Calculated properties

tetragonal ordered CdTe0.5S0.5 [P-4m2] / r2SCAN + SOC (remark: The undoped crystal's own electrons and holes change the coefficient by 10 μV/K or more up to 10¹⁸ per cm³ at 900 K, and the second set's often at heavier doping and lower temperature too. Those values hang on the gap, and on giving electrons and holes the same relaxation time. r2SCAN usually makes a gap too narrow. HSE06 gives these bands a gap of 1.15 eV) / undoped Seebeck coefficient at 600 K -442 μV K⁻¹ / undoped Seebeck coefficient at 900 K -304 μV K⁻¹
orthorhombic Ca2 Cd1 P2 [Cmc2_1] / r2SCAN + SOC / intrinsic a-axis thermopower at 900 K -248 μV K⁻¹ / undoped b-axis Seebeck coefficient at 900 K 138 μV K⁻¹
tetragonal Ag1 Ba2 O6 Sb1 [I4/m] / r2SCAN + SOC (remark: The undoped crystal's own electrons and holes change the coefficient by 10 μV/K or more up to 10¹⁸ per cm³ at 600 K and up to 10²⁰ at 900 K, and the second set's often at heavier doping and lower temperature too. Those values, of which some even have their sign reversed, hang on the gap, and on giving electrons and holes the same relaxation time. r2SCAN usually makes a gap too narrow. HSE06 gives these bands a gap of 1.86 eV) / intrinsic a-axis thermopower at 600 K -345 μV K⁻¹ / intrinsic a-axis thermopower at 900 K -284 μV K⁻¹ / intrinsic Scc(600 K) 120 μV K⁻¹ / intrinsic Scc(900 K) 129 μV K⁻¹
CaSc2Se4 [P2/m] / HSE06 + SOC / intrinsic S(900 K) along the σ_max axis -245 μV K⁻¹ / S (undoped, second-best conducting axis, 900 K) 30 μV K⁻¹ / zero-doping Seebeck coefficient at 900 K in the third most conductive principal direction -124 μV K⁻¹
tetragonal ordered AlSb0.5P0.5 [P-4m2] / r2SCAN + SOC (remark: The undoped crystal's own electrons and holes change the coefficient by 10 μV/K or more up to 10¹⁸ per cm³ at 900 K, and the second set's often at heavier doping and lower temperature too. Those values hang on the gap, and on giving electrons and holes the same relaxation time. r2SCAN usually makes a gap too narrow. HSE06 gives these bands a gap of 1.05 eV) / intrinsic a-axis thermopower at 600 K -38 μV K⁻¹ / intrinsic a-axis thermopower at 900 K -13 μV K⁻¹ / intrinsic Scc(600 K) -362 μV K⁻¹ / intrinsic Scc(900 K) -266 μV K⁻¹
tetragonal Ag3 P1 Se4 [I-42m] / r2SCAN + SOC (remark: The undoped crystal's own electrons and holes change the coefficient by 10 μV/K or more up to 10¹⁸ per cm³ at 600 K and up to 10¹⁹ at 900 K, and the second set's often at heavier doping and lower temperature too. Those values, of which some even have their sign reversed, hang on the gap, and on giving electrons and holes the same relaxation time. r2SCAN usually makes a gap too narrow. HSE06 gives these bands a gap of 1.29 eV) / undoped Seebeck coefficient at 600 K -356 μV K⁻¹ / undoped Seebeck coefficient at 900 K -230 μV K⁻¹
costibite CoSbS / HSE06 + SOC / intrinsic Scc(300 K) 146 μV K⁻¹ / intrinsic Scc(600 K) 77 μV K⁻¹ / intrinsic Scc(900 K) 44 μV K⁻¹
BiCuSe2 [Pnma] / r2SCAN + SOC (remark: The undoped crystal's own electrons and holes change the coefficient by 10 μV/K or more up to 10¹⁹ per cm³ at 600 K and up to 10²⁰ at 900 K, and the second set's often at heavier doping and lower temperature too. Those values, of which some even have their sign reversed, hang on the gap, and on giving electrons and holes the same relaxation time. r2SCAN usually makes a gap too narrow) / intrinsic Scc(300 K) -473 μV K⁻¹ / intrinsic Scc(600 K) -241 μV K⁻¹ / intrinsic Scc(900 K) -136 μV K⁻¹